Computed values

- Zn2AuZr (F-43m, #216): HSE06 hybrid DFT (remark: doubtful: it includes the strain energy of another functional's geometry) formation energy -0.4 eV atom⁻¹